r²SCAN+rVV10 gives ZnAl4S7 (Pmn21) a VB1–VB2 splitting of 0.00 eV.
DFT-r2SCAN predicts that Li₃Sc₃HfSe₈ (R3̄m) has a VB1–VB2 splitting of 0.00 eV.
DFT-r2SCAN predicts that Na2Ge2S5 (Cmcm) has a VB1–VB2 splitting of 0.00 eV.
DFT-r2SCAN predicts that AuIrSe₂ (R3̄m) has a VB1–VB2 splitting of 0.03 eV.
r²SCAN+rVV10 gives NaAgSrBr₄ (Imma) a VB1–VB2 splitting of 0.03 eV.
r²SCAN+rVV10 predicts that CsScP₂Se₃S₄ (C2) has a VB1–VB2 splitting of 0.08 eV.
r²SCAN+rVV10 predicts that Sr₃Se₂I₂ (C2/m) has a VB1–VB2 splitting of 0.03 eV.
DFT-r2SCAN gives AcMgReO6 (P312) a VB1–VB2 splitting of 0.12 eV.
DFT-r2SCAN gives Sr₄GaON₃ (Pbca) a VB1–VB2 splitting of 0.00 eV.
r²SCAN+rVV10 gives NaAc₂TaS₆ (R3̄) a VB1–VB2 splitting of 0.50 eV.
r²SCAN+rVV10 gives C₁₆H₁₂F₅NO₂ (P2₁) a VB1–VB2 splitting of 0.00 eV.
DFT-r2SCAN predicts that klebelsbergite (Sb₄O₄(SO₄)(OH)₂) has a VB1–VB2 splitting of 0.00 eV.
DFT-r2SCAN gives CsAl(SO₄)₂ (aluminum cesium sulfate) (P3̄m1) a VB1–VB2 splitting of 0.00 eV.
DFT-r2SCAN gives alpha-cristobalite SiO2 (P41212) a VB1–VB2 splitting of 0.24 eV.
r²SCAN+rVV10 gives Tl₂ZnGeTe₄ (I4̄2m) a VB1–VB2 splitting of 0.50 eV.
r²SCAN+rVV10 predicts that C10H14Cl4N4Zn (C2/c) has a VB1–VB2 splitting of 0.00 eV.
DFT-r2SCAN predicts that Zn4B2O7 (C2) has a VB1–VB2 splitting of 0.06 eV.
DFT-r2SCAN predicts that BaSr(SeO₃)₂ (R3̄) has a VB1–VB2 splitting of 0.61 eV.
DFT-r2SCAN predicts that CsAc₂(IO₆)(O₂) (P2/m) has a VB1–VB2 splitting of 0.62 eV.
DFT-r2SCAN predicts that Na4WO2N2 (P-1) has a VB1–VB2 splitting of 0.00 eV.
DFT-r2SCAN gives RbK(OH)Cl (P21/m) a VB1–VB2 splitting of 0.00 eV.
r²SCAN+rVV10 gives Rb₃Sm₂TbTe₆ (C2/m) a VB1–VB2 splitting of 0.00 eV.
r²SCAN+rVV10 predicts that Sm₆NiBr₁₀ (P1̄) has a VB1–VB2 splitting of 0.10 eV.
r²SCAN+rVV10 gives C₁₂H₁₇PS (P1) a VB1–VB2 splitting of 0.02 eV.